Computed values

Within GGA-PBEsol, Hg₃PbF₈ (Pm3̄m, No. 221) is found to have a unit cell volume (12 atoms) of 178.0 Å³ and a volume per atom of 14.83 Å³.